r2SCAN predicts that Cr2MgO8Pb [P-3m1] has an electron effective mass in the ab plane of 1.4 m_e and an electron effective mass m$_e$* along the c direction of 8.6 m_e.

r2SCAN+U gives FePO$_4$ [C222$_1$] an electron effective mass m$_e$* along the b direction of 20 m_e and a m$_e$* along a of 26 m_e.

r2SCAN+U+rVV10 predicts that CrO(PO$_4$) [P4/n] has an electron effective mass in the ab plane of 2.4 m_e and an electron effective mass m$_e$* along the c direction of 15 m_e.

r2SCAN gives YWO$_4$Br [C2/m] an electron effective mass along a direction 20° from [100] of 1.1 m_e, an electron effective mass m$_e$* along the b direction of 1.4 m_e and an electron effective mass m$_e$* at 20° from the (001) normal of 2.2 m_e.